{"formula": "Y10PN", "sg": "P2/m", "xc": "r2SCAN+SOC", "unit cell volume [Å³]": 351.1, "number of formula units Z": 1}
{"formula": "PtSSe", "sg": "P63mc", "xc": "r2SCAN+rVV10", "unit cell volume [Å³]": 123.5, "number of formula units Z": 2, "volume per atom [Å³]": 20.59}
{"formula": "TiMoS4", "sg": "P-6m2", "xc": "GFN1-xTB (tight binding)", "remark": "doubtful: it relaxed to a cell whose proportions differ from the given one's by over 8%", "unit cell volume [Å³]": 105.6, "number of formula units Z": 1}
{"formula": "Au2CaSiTe4", "sg": "I-42m", "xc": "PET-OMat-S (machine-learned potential)", "unit cell volume (Z = 2) [Å³]": 528.9}
{"formula": "Bi4As3Se", "sg": "Pm", "xc": "GGA-PBEsol", "unit cell volume [Å³]": 216.3, "number of formula units Z": 1}
{"formula": "V4BeC2", "sg": "Cmcm", "xc": "r²SCAN", "unit cell volume (Z = 4) [Å³]": 289.0, "volume per atom [Å³]": 10.32}
{"formula": "AuAg", "sg": "P-3m1", "xc": "PET-OMat-S (machine-learned potential)", "unit cell volume (Z = 2) [Å³]": 71.47, "volume per atom [Å³]": 17.87}
{"formula": "MnPd5", "sg": "Cmmm", "xc": "r²SCAN", "unit cell volume (12 atoms) [Å³]": 178.6}